First-principles data

## NaAl(TeO3)F2 (space group P21/c)
DFT-r2SCAN results
density: 3.90 g/cm³
energy above competing phases: 101 meV/atom
cohesive energy: 4.56 eV/atom

## CaSc2B6 (space group P6/mmm)
DFT-r2SCAN results
share of sunlight that a flat surface absorbs: 55 %
plasmonic quality −ε1/ε2 at 800 nm: 0.00
reflectance at 800 nm: 24 %
transmittance of daylight through a film 10 nm thick: 41 %
contrast of the reflectance between polarisations at 800 nm: 16 points

## Mn2Ni4SnSb (space group R-3m)
DFT-r2SCAN results
density: 8.89 g/cm³
energy above competing phases: 72 meV/atom
cohesive energy: 4.08 eV/atom
states at Fermi level: 0.48 per eV per atom

## Lu2Te3 (space group Fddd)
DFT-HSE06 results
calculated band gap: 1.24 eV